First-principles data

crystal & space group & case & functional & result & measured \\
\hline
hexagonal VNb$_3$ScMgN$_6$ & #182 & double counting: following, bands: pbesol, kelvin: 600 & PBEsol+DMFT at 600 K, paramagnetic & energy gap from paramagnetic DMFT 0.0 eV; DMFT mass enhancement 2.90; DMFT electronic specific heat coefficient per formula unit 64.2 mJ/(mol K²); largest long-lived local moment along one axis in paramagnetic DMFT 1.50 Bohr magnetons; largest single-axis instantaneous local moment from dynamical mean-field theory 2.15 Bohr magnetons & - \\
monoclinic magnesium titanium nitride (MgTi$_5$N$_6$) & #12 & - & PBEsol+DMFT at 600 K with a fixed double counting, paramagnetic & energy gap from paramagnetic DMFT 0.0 eV; DMFT mass enhancement 1.17; DMFT electronic specific heat coefficient per formula unit 12.0 mJ/(mol K²); largest single-axis instantaneous local moment from dynamical mean-field theory 1.43 Bohr magnetons; largest long-lived local moment along one axis in paramagnetic DMFT 0.09 Bohr magnetons & - \\
monoclinic chromium cobalt phosphide (CrCo$_3$P$_2$) & #11 & double counting: fixed, bands: r2scan, kelvin: 600 & r2SCAN+DMFT at 600 K with a fixed double counting, paramagnetic & energy gap from paramagnetic DMFT 0.0 eV; DMFT local moment μ$_{loc}$ (instantaneous) 2.73 Bohr magnetons & - \\
hexagonal intermetallic MnBe$_2$ & #194 & double counting: fixed, bands: pbesol, kelvin: 600 & PBEsol+DMFT at 600 K with a fixed double counting, paramagnetic & energy gap from paramagnetic DMFT 0.0 eV; DMFT mass enhancement 2.86; DMFT electronic specific heat coefficient per formula unit 17.3 mJ/(mol K²); largest long-lived local moment along one axis in paramagnetic DMFT 1.38 Bohr magnetons; largest single-axis instantaneous local moment from dynamical mean-field theory 2.39 Bohr magnetons & - \\
orthorhombic VMgSiO$_4$ & #74 & double counting: following, kelvin: 600 & r2SCAN+DMFT at 600 K, paramagnetic & energy gap from paramagnetic DMFT 2.6 eV; largest long-lived local moment along one axis in paramagnetic DMFT 2.89 Bohr magnetons; largest single-axis instantaneous local moment from dynamical mean-field theory 2.97 Bohr magnetons & - \\
trigonal sodium zirconium titanium selenide (NaZr$_2$TiSe$_6$) & #162 & u: 9.0, double counting: fixed, bands: pbesol, kelvin: 600 & PBEsol+DMFT at 600 K with U = 9 eV and a fixed double counting, paramagnetic & energy gap from paramagnetic DMFT 0.0 eV; largest long-lived local moment along one axis in paramagnetic DMFT 0.84 Bohr magnetons; largest single-axis instantaneous local moment from dynamical mean-field theory 1.56 Bohr magnetons & - \\
Ni5Pt7 & P4/mmm & double counting: fixed, bands: r2scan, kelvin: 600 & r2SCAN+DMFT at 600 K with a fixed double counting, paramagnetic & energy gap from paramagnetic DMFT 0.0 eV & - \\
rhombohedral chromium titanium nitride (CrTiN$_2$) & #166 & double counting: fixed, bands: r2scan, kelvin: 600 & r2SCAN+DMFT at 600 K with a fixed double counting, paramagnetic & energy gap from paramagnetic DMFT 0.0 eV; largest long-lived local moment along one axis in paramagnetic DMFT 1.76 Bohr magnetons; largest single-axis instantaneous local moment from dynamical mean-field theory 2.35 Bohr magnetons & - \\
B2 CoFe & #221 & - & PBEsol+DMFT at 600 K with a fixed double counting, paramagnetic & energy gap from paramagnetic DMFT 0.0 eV; largest single-axis instantaneous local moment from dynamical mean-field theory 2.67 Bohr magnetons; largest long-lived local moment along one axis in paramagnetic DMFT 2.40 Bohr magnetons & CoFe (phase not stated): band gap 0 eV (metallic, no gap) \\
Ti2MoFe4Sn & P4/mmm & double counting: fixed, bands: pbesol, kelvin: 600 & PBEsol+DMFT at 600 K with a fixed double counting, paramagnetic & energy gap from paramagnetic DMFT 0.0 eV; DMFT mass enhancement 2.03; DMFT electronic specific heat coefficient per formula unit 49.6 mJ/(mol K²); largest long-lived local moment along one axis in paramagnetic DMFT 0.71 Bohr magnetons; largest single-axis instantaneous local moment from dynamical mean-field theory 1.86 Bohr magnetons & - \\
monoclinic vanadium chromium gallium nitride (V$_5$CrGa$_3$N$_3$) & #12 & u: 5.5, double counting: following, bands: r2scan, kelvin: 600 & r2SCAN+DMFT at 600 K with U = 5.5 eV, paramagnetic & energy gap from paramagnetic DMFT 0.0 eV; largest long-lived local moment along one axis in paramagnetic DMFT 1.59 Bohr magnetons; largest single-axis instantaneous local moment from dynamical mean-field theory 2.48 Bohr magnetons & - \\
orthorhombic Ga$_2$Ru$_3$MnZr$_6$O$_2$ & #44 & - & r2SCAN+DMFT at 600 K with a fixed double counting, paramagnetic & energy gap from paramagnetic DMFT 0.0 eV; DMFT local moment μ$_{loc}$ (instantaneous) 3.21 Bohr magnetons; long-time local moment from DMFT 2.86 Bohr magnetons & - \\